Simulation summary

* ordered In<sub>0.5</sub>Ga<sub>0.5</sub>As<sub>0.25</sub>P<sub>0.5</sub>Sb<sub>0.25</sub> (P2), at 2 GPa: HSE06 calculated E<sub>gap</sub> 0.71 eV
* WCrYO<sub>6</sub> (P-31c): r2SCAN + SOC μ₀M_spin 0.32 T
* C<sub>10</sub>H<sub>7</sub>F<sub>3</sub>N<sub>2</sub>O<sub>2</sub> (P2<sub>1</sub>): r2SCAN + SOC spin-splitting energy ΔE (VB) 0.00 meV, spin splitting Δ<sub>CB</sub> 0.00 meV
* SnCdCs<sub>2</sub>Se<sub>4</sub> (I-42m): r2SCAN+rVV10 Sn 5p electron count per atom (filled states) 2.1, Se 4p electron count per atom (filled states) 4.9, barycentre of the filled part of the Se 4p band referenced to the valence band edge E<sub>v</sub> -1.41 eV
* Sn<sub>3</sub>As<sub>2</sub>Te<sub>2</sub>S<sub>4</sub> (R-3m): HSE06 calculated min. direct gap 0.23 eV, calculated fundamental gap including spin–orbit effects 0.19 eV
* HgGa2SiAs4 (I-42m, tetragonal), (100) face: r2SCAN E<sub>surf</sub> 0.69 J/m^2
* Sb2Te2Se (R3m): HSE06 + SOC thermopower S (undoped, c direction, 900 K) 163 μV/K
* SrCu<sub>0.5</sub>Ag<sub>0.5</sub>As (P6<sub>3</sub>/mmc), chemically disordered alloy: r2SCAN volume 23.7 Å³/atom
* (010)-oriented IrSb<sub>2</sub> surface (P2<sub>1</sub>/c), 6.6 Å film: LDA surface ionisation energy 4.76 eV
* SmTiO3 (Pnma): r2SCAN+U average atomic basin volume of samarium from Bader analysis 14.8 Å3, average atomic basin volume of titanium from Bader analysis 7.8 Å3, average atomic basin volume of oxygen from Bader analysis 12.6 Å3
* HfNa<sub>2</sub>Si<sub>2</sub>O<sub>7</sub> (P-1), vacant hafnium site: r2SCAN with HSE06 band edges zero-phonon transition energy for electron capture by the q = -3 defect 2.64 eV, structural relaxation energy after a defect of charge -3 captures an electron 1.35 eV, average phonon energy for electron capture in charge state -3 85 meV, classical barrier for electron capture by multiphonon emission at a center of charge -3 0.31 eV, emission maximum assuming radiative electron capture by a center of charge -3 1.29 eV, emission linewidth at 300 K for electron capture by the -3 charge state 0.83 eV
* IrRh<sub>5</sub>V<sub>2</sub> (Amm2): r2SCAN average atomic basin volume of vanadium from Bader analysis 8.9 Å3, average atomic basin volume of rhodium from Bader analysis 14.7 Å3, average atomic basin volume of iridium from Bader analysis 16.6 Å3
* TlMgBr3 (Pnma): r2SCAN+rVV10 volume 28.1 Å³/atom
* (10-10)-oriented In<sub>3</sub>RuY<sub>2</sub> surface (P6<sub>3</sub>/mmc), 15.0 Å film: r2SCAN+SOC calculated E<sub>gap</sub> 0.00 eV
* YCN<sub>2</sub>F (P2<sub>1</sub>/m), oxygen-on-fluorine substitution: r2SCAN with HSE06 band edges (remark: further charges may be stable) unpaired-electron count n<sub>unp</sub> at a net charge of 0 1, unpaired-electron count n<sub>unp</sub> at a net charge of -1 0.00
* CrH3 (Pm-3m): optB86b-vdW+U net magnetization 0.73 μB per atom
* Pd<sub>15</sub>Mg<sub>4</sub>Sb (P4/mmm): r2SCAN calculated E<sub>gap</sub> 0.00 eV
* Ca4Bi6O13 (Amm2): r2SCAN electron effective mass along the a axis 0.14 m₀, c-axis electron effective mass 1.8 m₀
* Bi<sub>2</sub>NiNb<sub>4</sub> (I4/mcm): r2SCAN density of states at the Fermi level 0.88 per eV per atom
* Rb2NiF5 (P4/mmm), no spin: OFR2 (remark: doubtful: it includes the strain energy of another functional's geometry) total energy relative to the FM-initialised calculation -7.14 meV per Ni atom
* SnPtLaH<sub>2</sub> (P6<sub>3</sub>/mmc): r2SCAN Fermi-level DOS including spin-orbit effects 0.23 per eV per atom
* Mo<sub>4</sub>Y<sub>2</sub>O<sub>15</sub> (P2<sub>1</sub>/c), self-trapped hole (STH): r2SCAN trapping energy 0.76 eV, energy level above the valence band maximum 2.01 eV, structural distortion energy ΔE<sub>dist</sub> 1.25 eV, hopping barrier 0.45 eV
* P63/mmc Cr2AlC(10-10) on I-42d ZnGeAs2(101): r2SCAN+rVV10 shortest interatomic distance across the interface 2.09 Å, interfacial dipole -0.17 eV
* CoO (Pm-3n), double counting: following, kelvin: 600: PBEsol+DMFT at 600 K, paramagnetic calculated energy gap of the paramagnetic state from dynamical mean-field theory 2.7 eV, largest screened local moment along one axis from paramagnetic DMFT 2.90 μ_B, largest equal-time local moment ⟨m_z²⟩^(1/2) from dynamical mean-field theory (DMFT) 2.90 μ_B